Computed values

Al₂B₂P₃N (space group P3m1, No. 156) was studied in PET-OMAD-S (machine-learned potential), where its volume of the conventional unit cell equals 104.9 Å³ and its number of atoms in the cell equals 8. NbTi₄N₅ (space group R3̄m, No. 166) was studied in GFN1-xTB (tight binding), where its volume of the conventional unit cell (hexagonal axes, Z = 3) equals 256.5 Å³ and its volume per atom equals 8.551 Å³. Within DFT-LDA, HgNa₂K₂As₂ (space group R3̄m, No. 166) is found to have a volume of the conventional unit cell (hexagonal axes, 21 atoms) of 644.5 Å³ and a volume per atom of 30.69 Å³. Within r2SCAN meta-GGA, Hf₂Sc₄C₄IBr (space group Pmma, No. 51) is found to have a volume of the conventional unit cell of 382.3 Å³ and a number of formula units Z of 2. Within DFT (PBEsol), Tl₂Ba₃P₄ (space group C2/c, No. 15) is found to have a volume of the conventional unit cell (Z = 4) of 1074 Å³ and a volume per atom of 29.83 Å³. Within MACE-MPA-0+D3(BJ) (machine-learned potential), bismuth selenochloride (space group P2₁/m, No. 11) is found to have a volume of the conventional unit cell of 178.3 Å³ and a number of formula units Z of 2. Na₃GeTeSe₂ (space group P2₁/c, No. 14) was studied in r²SCAN+rVV10, where its volume of the conventional unit cell (Z = 4) equals 744.8 Å³. Within r2SCAN meta-GGA, MnAu6Zn (space group C2/m) is found to have a volume of the conventional unit cell of 537.9 Å³ and a number of atoms in the cell of 32. Within DFT (PBEsol), Ni₂PdCo₅ (space group R3m, No. 160) is found to have a volume of the conventional unit cell (hexagonal axes, 24 atoms) of 265.3 Å³ and a volume per atom of 11.05 Å³. Within r2SCAN meta-GGA, GaZnScGe (space group Pmmm, No. 47) is found to have a volume of the conventional unit cell (4 atoms) of 67.20 Å³. Within MACE-MPA-0 (machine-learned potential), Al₆Co₇Ti₄ (space group Im3̄m, No. 229) is found to have a volume of the conventional unit cell (Z = 2) of 457.5 Å³. Within MACE-MPA-0 (machine-learned potential), Cu₂Rh (space group Cmcm, No. 63) is found to have a volume of the conventional unit cell of 153.9 Å³ and a number of formula units Z of 4.